Formula & Space group & Case & Theory & Remark & Result \\
\hline
AgIn2SbTe2 & I-4m2 & holes & r2SCAN+SOC & The undoped crystal's own electrons and holes change the coefficient by 10 μV/K or more up to 10¹⁹ per cm³ at 300 K, up to 10¹⁹ at 600 K and up to 10²⁰ at 900 K, and the second set's often at heavier doping and lower temperature too. Those values, of which some even have their sign reversed, hang on the gap, and on giving electrons and holes the same relaxation time. r2SCAN usually makes a gap too narrow. HSE06 gives these bands a gap of 0.28 eV & (S²σ/τ)_max at T = 600 K 15 ×10¹⁰ W/(m K² s); (S²σ/τ)_max at T = 900 K 29 ×10¹⁰ W/(m K² s) \\
In3GaP4 & P-43m & electrons & HSE06+SOC & - & highest power factor normalised by the relaxation time at 300 K with a Seebeck coefficient of magnitude no less than 100 microvolts per K 1.2 ×10¹⁰ W/(m K² s); highest power factor normalised by the relaxation time at 600 K with a Seebeck coefficient of magnitude no less than 100 microvolts per K 5.2 ×10¹⁰ W/(m K² s); highest power factor normalised by the relaxation time at 900 K with a Seebeck coefficient of magnitude no less than 100 microvolts per K 17 ×10¹⁰ W/(m K² s) \\
MgSn(PO4)2 & C2/m & holes & r2SCAN+SOC & - & (S²σ/τ)_max at T = 300 K 14 ×10¹⁰ W/(m K² s); (S²σ/τ)_max at T = 600 K 24 ×10¹⁰ W/(m K² s); (S²σ/τ)_max at T = 900 K 28 ×10¹⁰ W/(m K² s) \\
ZnAl2Te3Se & P1 & holes & HSE06+SOC & - & (S²σ/τ)_max at T = 300 K 11 ×10¹⁰ W/(m K² s); (S²σ/τ)_max at T = 600 K 31 ×10¹⁰ W/(m K² s); (S²σ/τ)_max at T = 900 K 47 ×10¹⁰ W/(m K² s) \\
LaAgF4 & P4/mmm & holes & HSE06+SOC & The holes are so heavy that they may hop rather than move in bands, which the calculation assumes & (S²σ/τ)_max at T = 300 K 10 ×10¹⁰ W/(m K² s); (S²σ/τ)_max at T = 600 K 10 ×10¹⁰ W/(m K² s); (S²σ/τ)_max at T = 900 K 9.1 ×10¹⁰ W/(m K² s) \\
CuGa3As2Se2 & P-4m2 & electrons & HSE06+SOC & - & highest power factor normalised by the relaxation time at 300 K with a Seebeck coefficient of magnitude no less than 100 microvolts per K 1.1 ×10¹⁰ W/(m K² s); highest power factor normalised by the relaxation time at 600 K with a Seebeck coefficient of magnitude no less than 100 microvolts per K 3.7 ×10¹⁰ W/(m K² s) \\
Bi3InO7 & C222_1 & holes & HSE06+SOC & - & (S²σ/τ)_max at T = 300 K 27 ×10¹⁰ W/(m K² s); (S²σ/τ)_max at T = 600 K 40 ×10¹⁰ W/(m K² s); (S²σ/τ)_max at T = 900 K 41 ×10¹⁰ W/(m K² s) \\
Ba2Y2O5 & C2/m & holes & HSE06+SOC & - & (S²σ/τ)_max at T = 300 K 11 ×10¹⁰ W/(m K² s); (S²σ/τ)_max at T = 600 K 23 ×10¹⁰ W/(m K² s); (S²σ/τ)_max at T = 900 K 28 ×10¹⁰ W/(m K² s) \\
SbTeI & C2/m & electrons & r2SCAN+SOC & The undoped crystal's own electrons and holes change the coefficient by 10 μV/K or more up to 10¹⁸ per cm³ at 900 K, and the second set's often at heavier doping and lower temperature too. Those values hang on the gap, and on giving electrons and holes the same relaxation time. r2SCAN usually makes a gap too narrow. HSE06 gives these bands a gap of 1.04 eV & (S²σ/τ)_max at T = 300 K 4.3 ×10¹⁰ W/(m K² s); (S²σ/τ)_max at T = 600 K 11 ×10¹⁰ W/(m K² s); (S²σ/τ)_max at T = 900 K 19 ×10¹⁰ W/(m K² s) \\
ordered AlSb0.5P0.5 & P-4m2 & holes & HSE06+SOC & - & highest power factor normalised by the relaxation time at 300 K with a Seebeck coefficient of magnitude no less than 100 microvolts per K 4.8 ×10¹⁰ W/(m K² s); highest power factor normalised by the relaxation time at 600 K with a Seebeck coefficient of magnitude no less than 100 microvolts per K 49 ×10¹⁰ W/(m K² s) \\
Ti(IO3)4 & P-1 & electrons & r2SCAN+SOC & - & highest power factor normalised by the relaxation time at 300 K with a Seebeck coefficient of magnitude no less than 100 microvolts per K 4.7 ×10¹⁰ W/(m K² s) \\
ScNbNi2Sn2 & R3m & holes & r2SCAN+SOC & The undoped crystal's own electrons and holes change the coefficient by 10 μV/K or more up to 10¹⁹ per cm³ at 600 K and up to 10²⁰ at 900 K, and the second set's often at heavier doping and lower temperature too. Those values, of which some even have their sign reversed, hang on the gap, and on giving electrons and holes the same relaxation time. HSE06 gives these bands a gap of 0.60 eV & (S²σ/τ)_max at T = 300 K 13 ×10¹⁰ W/(m K² s); (S²σ/τ)_max at T = 600 K 29 ×10¹⁰ W/(m K² s); (S²σ/τ)_max at T = 900 K 44 ×10¹⁰ W/(m K² s) \\
Cu2ZnGeSe4 & I-4 & holes & r2SCAN+SOC & The undoped crystal's own electrons and holes change the coefficient by 10 μV/K or more up to 10¹⁹ per cm³ at 600 K and up to 10²⁰ at 900 K, and the second set's often at heavier doping and lower temperature too. Those values, of which some even have their sign reversed, hang on the gap, and on giving electrons and holes the same relaxation time. r2SCAN usually makes a gap too narrow. HSE06 gives these bands a gap of 0.99 eV & highest power factor normalised by the relaxation time at 300 K with a Seebeck coefficient of magnitude no less than 100 microvolts per K 11 ×10¹⁰ W/(m K² s) \\
WO3 & P2_12_12_1 & electrons & r2SCAN+SOC & - & (S²σ/τ)_max at T = 300 K 13 ×10¹⁰ W/(m K² s); (S²σ/τ)_max at T = 600 K 31 ×10¹⁰ W/(m K² s); (S²σ/τ)_max at T = 900 K 62 ×10¹⁰ W/(m K² s) \\
Ca(OH)2 & P-3m1 & electrons & HSE06+SOC & - & (S²σ/τ)_max at T = 300 K 2.9 ×10¹⁰ W/(m K² s); (S²σ/τ)_max at T = 600 K 8.1 ×10¹⁰ W/(m K² s); (S²σ/τ)_max at T = 900 K 15 ×10¹⁰ W/(m K² s) \\
CaV2O2F8 & C2/m & electrons & r2SCAN+SOC & The electrons are so heavy that they may hop rather than move in bands, which the calculation assumes & (S²σ/τ)_max at T = 300 K 7.2 ×10¹⁰ W/(m K² s); (S²σ/τ)_max at T = 600 K 5.7 ×10¹⁰ W/(m K² s); (S²σ/τ)_max at T = 900 K 4.2 ×10¹⁰ W/(m K² s) \\